DFT results

| Compound | Symmetry | Theory | Remark | Net moment [μB per formula unit] |
|---|---|---|---|---|
| LiNiPO4 | Pnma | PBE+U | in its own antiferromagnetic order | 0.00 |
| ULi$_{4}$O$_{2}$N$_{2}$ | #229 | hybrid DFT (HSE06) | - | 0.00 |
| SnCoNa$_{2}$O$_{4}$ | #7 | DFT (r2SCAN) | another spin order may be lower | 3.00 |
| vanadium diselenide (VSe$_{2}$) | #164 | DFT (r2SCAN) | - | 0.00 |
| ScY$_{2}$Na$_{3}$S$_{6}$ | #12 | DFT (r2SCAN) | - | 0.00 |
| iron(III) tantalate (FeTaO$_{4}$) | #33 | r2SCAN+U | - | 0.00 |
| AlNi$_{2}$La$_{5}$ | #140 | DFT (r2SCAN) | - | 0.34 |
| CuSr$_{2}$F$_{8}$ | #12 | GAM | - | 1.06 |
| ZnCdMg$_{14}$O$_{16}$ | #123 | hybrid DFT (HSE06) | - | 0.00 |
| manganese tetraboride (MnB$_{4}$) | #14 | revPBE+D3 | - | 0.00 |
| MnCd$_{4}$S$_{4}$Se | #82 | hybrid DFT (HSE06) | other calculations of this phase find no net moment | 5.0 |
| MoSeI | F-43m | r2SCAN+rVV10 | - | 0.00 |
| Au$_{2}$PtNa$_{3}$ | #63 | DFT (r2SCAN) | - | 0.00 |
| Co$_{4}$Fe | #166 | DFT-PBEsol | - | 9.64 |
| VMnO$_{4}$ | #26 | r2SCAN+rVV10 | another spin order may be lower | 4.00 |
| Ni$_{3}$Si$_{5}$P | #156 | DFT (r2SCAN) | - | 0.00 |
| Ag$_{3}$Ni$_{4}$Co$_{5}$ | #8 | BEEF-vdW | another spin order may be lower | 10.50 |
| Cr3Co4Zn | R-3m | r2SCAN+rVV10 | another spin order may be lower | 8.12 |
| Co$_{2}$TiZr | #225 | MS2 | - | 1.95 |
| ytterbium hexaboride (YbB$_{6}$) | #221 | hybrid DFT (HSE06) | - | 0.00 |
| V$_{2}$Ti$_{3}$O$_{9}$ | #15 | r2SCAN+U | - | 0.00 |
| PuRb$_{2}$Se$_{3}$ | #12 | r2SCAN+rVV10 | - | 4.00 |